Calculated properties

r2SCAN+SOC run on Ba3CrO9Ti2 (C2/m) finished: magnetocrystalline anisotropy constant = 0.0077 MJ/m³, magnetic anisotropy energy (MAE) = 0.0091 meV per magnetic atom
r2SCAN+SOC run on CrNi3Se4 (P-43m) finished: magnetocrystalline anisotropy constant = -0.098 MJ/m³, magnetic anisotropy energy (MAE) = -0.032 meV per magnetic atom
r2SCAN+SOC run on LaO6RuSr2 (P2_1/c) finished: magnetocrystalline anisotropy constant = 0.11 MJ/m³, magnetic anisotropy energy (MAE) = 0.10 meV per magnetic atom
r2SCAN+SOC run on CoPt3Si4Y2 (P-4m2) finished: magnetocrystalline anisotropy constant = 0.76 MJ/m³, magnetic anisotropy energy (MAE) = 0.79 meV per magnetic atom
r2SCAN+SOC run on MnPd4Pt (P2/m) finished: magnetocrystalline anisotropy constant = 1.01 MJ/m³, magnetic anisotropy energy (MAE) = 0.56 meV per magnetic atom
r2SCAN+SOC run on MnRu5Sc4 (P4/mmm) finished: magnetocrystalline anisotropy constant = 0.25 MJ/m³, magnetic anisotropy energy (MAE) = 0.25 meV per magnetic atom
r2SCAN+SOC run on CoRhSb2 (Pmma) finished: magnetocrystalline anisotropy constant = 0.33 MJ/m³, magnetic anisotropy energy (MAE) = 0.15 meV per magnetic atom
r2SCAN+SOC run on Al2Co2FeHf2Ir (P-4m2) finished: magnetocrystalline anisotropy constant = 0.12 MJ/m³, magnetic anisotropy energy (MAE) = 0.028 meV per magnetic atom
r2SCAN+SOC run on Co3Ir3Ti2 (Pmmm) finished: magnetocrystalline anisotropy constant = 4.25 MJ/m³, magnetic anisotropy energy (MAE) = 0.93 meV per magnetic atom
r2SCAN+SOC run on CCrGaMn (P-3m1) finished: magnetocrystalline anisotropy constant = 0.57 MJ/m³, magnetic anisotropy energy (MAE) = 0.081 meV per magnetic atom
r2SCAN+SOC run on Nb2SnTi (P4_2/mmc) finished: magnetocrystalline anisotropy constant = -0.082 MJ/m³, magnetic anisotropy energy (MAE) = -0.038 meV per magnetic atom, spin-only magnetisation = 0.20 T
r2SCAN+SOC run on Rb3K3CrI8 (C2/m) finished: magnetocrystalline anisotropy constant = 0.047 MJ/m³, magnetic anisotropy energy (MAE) = 0.21 meV per magnetic atom, spin-only magnetisation = 0.07 T